r2SCAN meta-GGA run on monoclinic Ba4Tl3InBiAs3 (Cm) finished: hole mass (harmonic mean over directions) = 0.531 m_e, shear modulus (Hill average) = 18.07 GPa, Young's modulus (Hill average) = 45.70 GPa, highest zone-centre vibration of the computed cell = 147.7 cm⁻¹, energy of mixing from Ba4Tl3InAs4 and Ba4Tl3InBi4 in the Cm structure = 9.808 meV/atom, Poisson's ratio (Hill average) = 0.265
HSE06 hybrid DFT run on tetragonal Rb2SrCaP2 (P-4m2) finished: hole mass (harmonic mean over directions) = 1.067 m_e